Simulation summary

YCuSb2 in P4/nmm
functional: r2SCAN+rVV10
magnetic moment: 0.00 μB per formula unit

Fe2TeS6 in P4_2/mnm
functional: DFT-PBEsol
remark: another spin order may be lower
magnetic moment: 3.21 μB per formula unit

Lu5Ge3 in I4/mcm
functional: DFT (r2SCAN)
magnetic moment: 0.55 μB per formula unit

BaCuFeF6 in P2_12_12_1
functional: r2SCAN+U
remark: the magnetic order is undecided
magnetic moment: 0.00 μB per formula unit

bismuth manganese trioxide (BiMnO3) in P4mm
functional: r2SCAN+rVV10
magnetic moment: 3.98 μB per formula unit

C3A (Ca3Al2O6) in R3
functional: PBE0
magnetic moment: 0.00 μB per formula unit

EuWN2H in P4/mmm
functional: DFT (r2SCAN)
magnetic moment: 6.6 μB per formula unit

KSiBS4 in I222
functional: DFT (r2SCAN)
magnetic moment: 0.00 μB per formula unit

Na16In2S7 in P4/mmm
functional: r2SCAN+rVV10
magnetic moment: 0.00 μB per formula unit

Ta6CN2 in P-31m
functional: DFT-PBEsol
magnetic moment: 0.00 μB per formula unit

WRuCoPt in Pmmm
functional: DFT (LDA)
magnetic moment: 0.00 μB per formula unit

KMnCl4 in R-3
functional: DFT (r2SCAN)
magnetic moment: 4.00 μB per formula unit

Hf2CrGa3 in Pbcm
functional: DFT-PBE
magnetic moment: 0.00 μB per formula unit

CsNaMnTe2 in I-4m2
functional: r2SCAN+rVV10
remark: another spin order may be lower
magnetic moment: 5.0 μB per formula unit

MnGa2Si3 in P2
functional: DFT (r2SCAN)
magnetic moment: 0.23 μB per formula unit

KGeOsO5 in C2/c
functional: DFT (r2SCAN)
magnetic moment: 3.00 μB per formula unit

Sc2PtZn in Fm-3m
functional: DFT-PBEsol
magnetic moment: 0.00 μB per formula unit

bismuth oxysulphide (Bi2O2S) in Pnnm
functional: r2SCAN+D4
magnetic moment: 0.00 μB per formula unit

ScCuBe2 in R-3m
functional: DFT (r2SCAN)
magnetic moment: 0.00 μB per formula unit

KAcRh4As4 in Cmmm
functional: r2SCAN+rVV10
magnetic moment: 0.00 μB per formula unit

Sn2AsTe in R-3m
functional: r2SCAN+rVV10
magnetic moment: 0.00 μB per formula unit

RuIn2 in Fddd
functional: DFT (r2SCAN)
magnetic moment: 0.00 μB per formula unit

CuBO2 in I-42d
functional: r2SCAN+U
magnetic moment: 0.00 μB per formula unit

Ba6Ni5O15 in R32
functional: DFT-PBEsol
magnetic moment: 2.00 μB per formula unit